r2SCAN+rVV10 gives orthorhombic CsCdCmTe3 [Cmcm, #63] a conventional cell volume (24 atoms) of 904.6 Å³. DFT (PBEsol) predicts that Ta4FeZn [P4/mmm] has a conventional cell volume (6 atoms) of 94.73 Å³. AM05 predicts that half-Heusler ErPdSb has a conventional cell volume (12 atoms) of 269.6 Å³. PET-OMat-S (machine-learned potential) predicts that monoclinic Ge1 S2 Sr1 [Pm, #6] has a conventional cell volume (Z = 1) of 95.93 Å³. HSE06+D3 gives As2S2Se [R-3m] a conventional cell volume (hexagonal axes) of 317.1 Å³, a number of atoms in the cell of 15 and a volume per atom of 21.14 Å³. r2SCAN meta-GGA predicts that Ga2Te5 [I4/m] has a conventional cell volume (14 atoms) of 456.8 Å³ and a volume per atom of 32.63 Å³. r2SCAN meta-GGA gives hexagonal Al1 In1 Zn3 [P63mc, #186] a conventional cell volume (Z = 2) of 172.1 Å³. PET-OMat-S (machine-learned potential) predicts that delta-Ni2Al3 has a conventional cell volume (5 atoms) of 69.02 Å³. r2SCAN meta-GGA gives ScTiPt2 [Pmm2] a conventional cell volume (12 atoms) of 206.6 Å³ and a volume per atom of 17.22 Å³. MACE-MPA-0 (machine-learned potential) gives orthorhombic strontium metaniobate [Pbam, #55] a conventional cell volume of 250.9 Å³ and a number of atoms in the cell of 18. MACE-MPA-0 (machine-learned potential) predicts that hexagonal lanthanum oxysulphide [P-3m1, #164] has a conventional cell volume (Z = 1) of 99.53 Å³. r2SCAN meta-GGA gives triclinic Mo2 S4 V1 [P-1, #2] a conventional cell volume (14 atoms) of 232.1 Å³.